- Ag2BiTe3 (Cmcm): r²SCAN+rVV10 energy above hull 81 meV/atom, cohesive energy 2.80 eV/atom, states at Fermi level 0.52 per eV per atom, unenhanced Sommerfeld coefficient 7.38 mJ/(mol K²), density 8.11 g/cm³, formation energy with spin-orbit coupling -0.050 eV/atom
- Nb3As (P42/n): DFT-r2SCAN energy above hull 0.0 meV/atom, cohesive energy 6.05 eV/atom, states at Fermi level 0.60 per eV per atom, unenhanced Sommerfeld coefficient 5.64 mJ/(mol K²), density 8.46 g/cm³
- MgFeCr4O8 (Cm): r²SCAN+U vibrational entropy (50 K) 7 J/(mol K), vibrational entropy (100 K) 34 J/(mol K), vibrational entropy (200 K) 119 J/(mol K), vibrational entropy (298 K) 206 J/(mol K), vibrational entropy (600 K) 409 J/(mol K), vibrational entropy (1000 K) 578 J/(mol K)
- HfTi3N4 (Pm-3m): DFT-r2SCAN vibrational entropy (50 K) 4.8 J/(mol K), vibrational entropy (100 K) 28.0 J/(mol K), vibrational entropy (200 K) 88.0 J/(mol K), vibrational entropy (298 K) 142.4 J/(mol K), vibrational entropy (600 K) 261.6 J/(mol K), vibrational entropy (1000 K) 359.2 J/(mol K)
- zirconium trisulfide (ZrS3) (P21/m): r²SCAN+rVV10 isochoric heat capacity (50 K) 16.8 J/(mol K), isochoric heat capacity (100 K) 46.0 J/(mol K), isochoric heat capacity (200 K) 76.8 J/(mol K), isochoric heat capacity (298 K) 88.0 J/(mol K), isochoric heat capacity (600 K) 96.4 J/(mol K), isochoric heat capacity (1000 K) 98.4 J/(mol K)
- PdAu3Sb6 (P3m1): PBEsol+DMFT (remark: doubtful: differences from other cells or methods may come from unequal k-meshes, smearings or other settings) electronic heat capacity coefficient γ 15.69 mJ/(mol K²)
- CoNi4Cu3 (P3m1), on the lattice of CoAg4Cu3: PBEsol+DMFT electronic heat capacity coefficient γ 96.64 mJ/(mol K²)
- Pd2AuSn4 (C2/m): DFT-r2SCAN energy above hull 49 meV/atom, cohesive energy 3.81 eV/atom, states at Fermi level 0.34 per eV per atom, unenhanced Sommerfeld coefficient 5.67 mJ/(mol K²), density 9.48 g/cm³, formation energy with spin-orbit coupling -0.286 eV/atom
- Co2CrGe (P4/mmm): DFT-r2SCAN energy above hull 86 meV/atom, cohesive energy 4.22 eV/atom, states at Fermi level 0.31 per eV per atom, unenhanced Sommerfeld coefficient 2.92 mJ/(mol K²), density 8.71 g/cm³
- Hf2Mo3B4 (Pnma): DFT-r2SCAN energy above hull 0.0 meV/atom, cohesive energy 6.77 eV/atom, states at Fermi level 0.22 per eV per atom, unenhanced Sommerfeld coefficient 4.59 mJ/(mol K²), density 10.56 g/cm³, formation energy with spin-orbit coupling -0.724 eV/atom
- Sc2Fe3Co (R-3m): r²SCAN, harmonic ratio of the lowest phonon gap's upper edge to its lower (1 if there is no gap) by r2SCAN 1, zero-point energy by r2SCAN 39.1 meV per atom, vibrational entropy at 298 K by r2SCAN 159.6 J/(mol K)
- La6RhAu2 (P21/c): DFT-r2SCAN energy above hull 40 meV/atom, cohesive energy 4.58 eV/atom, states at Fermi level 0.98 per eV per atom, unenhanced Sommerfeld coefficient 20.88 mJ/(mol K²), density 7.60 g/cm³, formation energy with spin-orbit coupling -0.607 eV/atom
- Pt3Ni2Au (P4/mmm): PBEsol+DMFT electronic heat capacity coefficient γ 40.380 mJ/(mol K²)
- ZrWAl metallic glass (atomic ratio Zr:W:Al = 54:28:18): DFT-r2SCAN (remark: a learned potential made the glass) states at Fermi level 0.86 per eV per atom, bare Sommerfeld coefficient 2.4 ×10⁻⁴ k_B/K per atom
- CaYSeS (R3m): DFT-r2SCAN energy above hull 50 meV/atom, cohesive energy 5.17 eV/atom, states at Fermi level 0.36 per eV per atom, unenhanced Sommerfeld coefficient 3.36 mJ/(mol K²), density 4.28 g/cm³
- TiV2Ga3 (Cmmm): PBEsol+DMFT electronic heat capacity coefficient γ 9.408 mJ/(mol K²)
- MgZn (Pnma): DFT-r2SCAN energy above hull 44 meV/atom, cohesive energy 1.67 eV/atom, states at Fermi level 0.27 per eV per atom, unenhanced Sommerfeld coefficient 1.28 mJ/(mol K²), density 4.21 g/cm³
- HfPd2Co (P4/mmm): PBEsol+DMFT electronic heat capacity coefficient γ 21.540 mJ/(mol K²)
- IrCoNiAl3 (Amm2): PBEsol+DMFT electronic heat capacity coefficient γ 12.330 mJ/(mol K²)
- MgAlF6 (Fm-3m): DFT-r2SCAN energy above hull 119 meV/atom, cohesive energy 4.58 eV/atom, states at Fermi level 0.62 per eV per atom, unenhanced Sommerfeld coefficient 11.60 mJ/(mol K²), density 2.60 g/cm³
- Mg3CuAg4 (I4/mmm): DFT-r2SCAN energy above hull 48 meV/atom, cohesive energy 2.68 eV/atom, states at Fermi level 0.28 per eV per atom, unenhanced Sommerfeld coefficient 5.20 mJ/(mol K²), density 6.95 g/cm³
- PtCu2Al (P4/mmm): PET-OMAD-S (machine-learned potential) lowest optical phonon at the zone centre (negative if imaginary) 127.5 cm⁻¹, mean linear thermal expansion coefficient at 300 K 11.96 10⁻⁶/K, mean Grüneisen parameter at 300 K 2.053, heat capacity at constant pressure at 300 K 95.32 J/(mol K), entropy at 298.15 K 129.80 J/(mol K)
- Fe4Ni (R-3m): PBEsol+DMFT electronic heat capacity coefficient γ 102.75 mJ/(mol K²)
- YCu2Si (Cmcm): DFT-r2SCAN energy above hull 89 meV/atom, cohesive energy 4.61 eV/atom, states at Fermi level 0.46 per eV per atom, unenhanced Sommerfeld coefficient 4.28 mJ/(mol K²), density 6.24 g/cm³
- SrSb (P63/mmc): r²SCAN+rVV10 energy above hull 18 meV/atom, cohesive energy 3.51 eV/atom, states at Fermi level 0.25 per eV per atom, unenhanced Sommerfeld coefficient 1.18 mJ/(mol K²), density 4.73 g/cm³, formation energy with spin-orbit coupling -1.145 eV/atom
- Sr2Pd (Fm-3m): DFT-PBEsol lowest optical phonon at the zone centre (negative if imaginary) 100.8 cm⁻¹, heat capacity at constant pressure at 300 K 75.27 J/(mol K), entropy at 298.15 K 144.00 J/(mol K)
- barium bromoiodide (BaIBr) (Pnma): r²SCAN+rVV10 isochoric heat capacity (50 K) 48.0 J/(mol K), isochoric heat capacity (100 K) 66.0 J/(mol K), isochoric heat capacity (200 K) 72.6 J/(mol K), isochoric heat capacity (298 K) 73.8 J/(mol K), isochoric heat capacity (600 K) 74.7 J/(mol K), isochoric heat capacity (1000 K) 74.7 J/(mol K)
- AgScF4 (P21/c): DFT-r2SCAN vibrational entropy (50 K) 30.6 J/(mol K), vibrational entropy (100 K) 70.2 J/(mol K), vibrational entropy (200 K) 136.8 J/(mol K), vibrational entropy (298 K) 185.4 J/(mol K), vibrational entropy (600 K) 282.6 J/(mol K), vibrational entropy (1000 K) 357.0 J/(mol K)
- Pd7Ga (Fm-3m): DFT-r2SCAN energy above hull 25 meV/atom, cohesive energy 4.18 eV/atom, states at Fermi level 1.35 per eV per atom, unenhanced Sommerfeld coefficient 25.44 mJ/(mol K²), density 11.46 g/cm³
- Y2Au3Al (Fmmm): DFT-r2SCAN energy above hull 56 meV/atom, cohesive energy 4.53 eV/atom, states at Fermi level 0.62 per eV per atom, unenhanced Sommerfeld coefficient 8.76 mJ/(mol K²), density 10.38 g/cm³, formation energy with spin-orbit coupling -0.882 eV/atom
- Cs3Lu2Cl9 (R-3c): r²SCAN+rVV10 vibrational entropy (50 K) 120 J/(mol K), vibrational entropy (100 K) 269 J/(mol K), vibrational entropy (200 K) 472 J/(mol K), vibrational entropy (298 K) 602 J/(mol K), vibrational entropy (600 K) 841 J/(mol K), vibrational entropy (1000 K) 1018 J/(mol K)
- Ru2Ir2Co (R3m): PBEsol+DMFT (remark: doubtful: differences from other cells or methods may come from unequal k-meshes, smearings or other settings) electronic heat capacity coefficient γ 23.770 mJ/(mol K²)